Cr$_3$Au [Pm$\bar{3}$n], lattice fixed to that of V$_3$Au by PET-OMat-S (machine-learned potential) -> speed of sound (longitudinal, polycrystalline) 4.778 km/s, shear sound speed (polycrystalline) 2.048 km/s, Debye temperature from elastic constants 282.8 K
ilmenite-type LiNbO$_3$ [R$\bar{3}$] by r2SCAN with the gap of HSE06, with independent particles -> highest principal refractive index n$_{max}$ (λ → ∞) 2.14, single-oscillator energy E$_0$ 8.8 eV
BaMn2F6 [P-31m], on the lattice of SrMn2F6 by PBEsol -> highest spin moment of any atom 4.537 μB, E$_{MAE}$ (easy axis > 0) 0.005 meV per atom, magnetocrystalline anisotropy energy density (positive for an easy axis) 0.051 MJ/m³, orbital magnetic moment of the most magnetic element 0.000 μB
LaY$_3$Se$_4$ [P6$_3$/mmc] by r2SCAN -> r2SCAN plasma frequency 3.44 eV, electrical resistivity of a square nanowire 8 nm wide at 300 K (r2SCAN) 60.5 μΩ-cm, phonon contribution to the electrical resistivity at 77 K (Ziman formula) 14.14 μΩ-cm, Drude relaxation time at 300 K (r2SCAN) 5.9 fs, phonon-limited temperature coefficient of resistivity α (r2SCAN, 300 K) 0.346 % per K, resistivity anisotropy ρ$_{max}$/ρ$_{min}$ (r2SCAN) 1.96
amorphous Al74P16Si10 oxide by r2SCAN with HSE06's shift (remark: a learned potential made the glass) -> calculated optical band gap E$_g$ from the Tauc plot 6.246 eV, refractive index at 633 nm 1.610
Y$_2$Zr$_3$Sn$_4$ [P2$_1$/c] by r2SCAN -> volume 24.7 A^3/atom
As$_8$Te$_3$ [R$\bar{3}$m] by r2SCAN+rVV10 -> G-modulus 27 GPa, E-modulus 65 GPa
tetragonal Ti$_5$Si$_4$ (001)/tetragonal barium hydride iodide (001) junction by r2SCAN+rVV10 -> shortest interatomic distance across the interface 3.02 Å, interface dipole 0.37 eV
ErLuO2(O2) [Cm] by HSE06 (remark: 4f levels left out) -> calculated smallest valence-to-conduction band separation at the same k-point 6.00 eV
BaSm$_2$ZnO$_5$ [Pnma] by r2SCAN -> 44 component of the elastic stiffness tensor in Voigt notation 53.6 GPa, 55 component of the elastic stiffness tensor in Voigt notation 77.5 GPa, 66 component of the elastic stiffness tensor in Voigt notation 30.7 GPa
Al$_4$Sb$_3$As [P$\bar{4}$3m], Sb$_\text{Al}$ by HSE06 (remark: further charges may be stable) -> ZPL energy for electron capture by the +2 charge state 0.89 eV, structural relaxation energy after a defect of charge +2 captures an electron 0.18 eV, average phonon energy ⟨ħω⟩ for electron trapping at a defect of charge +2 24 meV, S (Huang–Rhys, lower bound) for e⁻ capture at q = +2 7.7, classical activation energy for non-radiative electron capture by a centre of charge +2 0.68 eV, PL peak position for radiative electron capture by the +2 charge state 0.71 eV
PaTeClO$_6$ [Imma] by r2SCAN -> average Bader charge of Pa 3.06 e, average Bader charge of Te 3.53 e, average Bader charge of Cl 0.23 e, average Bader charge of O -1.14 e